PBEsol+DMFT at 600 K with a fixed double counting predicts that CrRh4 [R-3m] (double counting: fixed, bands: pbesol, kelvin: 600) has a magnetic ions' share of the states at the poorer edge of the gap by DMFT, taken as 0 if there is no gap or a wide band sets it of 0.00 %.
PBEsol+DMFT at 600 K with a fixed double counting predicts that Co2N [Pn-3m] (double counting: fixed, bands: pbesol, kelvin: 600) has a magnetic ions' share of the states at the poorer edge of the gap by DMFT, taken as 0 if there is no gap or a wide band sets it of 0.00 %.
PBEsol+DMFT at 600 K predicts that Al2V3S6 [P-31c] (double counting: following, bands: pbesol, kelvin: 600) has a magnetic ions' share of the states at the poorer edge of the gap by DMFT, taken as 0 if there is no gap or a wide band sets it of 70 %.
PBEsol+DMFT at 600 K with a fixed double counting predicts that La2Co4Cu5Ag [Cmmm] has a magnetic ions' share of the states at the poorer edge of the gap by DMFT, taken as 0 if there is no gap or a wide band sets it of 0.00 %.
r2SCAN+DMFT at 600 K with a fixed double counting predicts that Ca₂FeRh₄B₄ (calcium iron rhodium boride) [Fmmm] (double counting: fixed, bands: r2scan, kelvin: 600) has a magnetic ions' share of the states at the poorer edge of the gap by DMFT, taken as 0 if there is no gap or a wide band sets it of 0.00 %.
PBEsol+DMFT at 600 K with J = 0.2 eV gives K2NiF4-type Ba2RuO4 [I4/mmm] (j: 0.2, double counting: following, bands: pbesol, kelvin: 600) a magnetic ions' share of the states at the poorer edge of the gap by DMFT, taken as 0 if there is no gap or a wide band sets it of 0.00 %.
r2SCAN+DMFT at 600 K with a fixed double counting gives CaFe₄Al₈ intermetallic [I4/mmm] a magnetic ions' share of the states at the poorer edge of the gap by DMFT, taken as 0 if there is no gap or a wide band sets it of 0.00 %.
r2SCAN+DMFT at 600 K with a fixed double counting gives Ta₆Nb₅Ir intermetallic [Immm] a magnetic ions' share of the states at the poorer edge of the gap by DMFT, taken as 0 if there is no gap or a wide band sets it of 0.00 %.